r²SCAN+rVV10 gives EuAt₂ [P3̄m1, trigonal] a distance to the next valence band of its spin of 0.00 eV.